Computed values

According to r²SCAN, Ga2AgPt3 (space group P4/mmm, #123) has a cell volume V (6 atoms) of 91.39 Å³.
At the r²SCAN level, YGa (space group Cmcm) shows a cell volume V (Z = 4) of 191.2 Å³.
At the LAK level, Ta2Ba3Se9 (space group P2_1/c, #14) shows a cell volume V (Z = 4) of 1723 Å³ and a volume per atom of 30.76 Å³.
At the GGA-PBEsol level, Sn2Se (space group P6_3/mmc, #194) shows a cell volume V (6 atoms) of 153.4 Å³ and a volume per atom of 25.57 Å³.
At the r²SCAN level, LaNaRb2As2 (space group Ibam, #72) shows a cell volume V of 874.6 Å³ and a number of formula units Z of 4.
According to r²SCAN+D3(BJ), YFI2 (space group P63/mmc) has a cell volume V of 225.2 Å³, a number of formula units Z of 2 and a volume per atom of 28.14 Å³.
According to SevenNet-l3i5 (machine-learned potential), PtCo (space group I4_1/amd, #141) has a cell volume V (8 atoms) of 108.1 Å³ and a volume per atom of 13.51 Å³.
At the PET-OMat-S (machine-learned potential) level, ScInN2 (space group P3m1, #156) shows a cell volume V (4 atoms) of 61.15 Å³.
According to PET-OMat-S (machine-learned potential), Sr2Pd2In (space group C2/c) has a cell volume V (20 atoms) of 527.6 Å³ and a volume per atom of 26.38 Å³.
At the r²SCAN level, Ga2ZnNiY (space group I-4m2, #119) shows a cell volume V of 169.8 Å³ and a number of atoms in the cell of 10.
At the r²SCAN level, SnKGeH (space group P3m1, #156) shows a cell volume V (4 atoms) of 101.0 Å³.
At the r²SCAN level, Pt4NbW3 (space group I4/mmm) shows a cell volume V of 247.6 Å³ and a number of formula units Z of 2.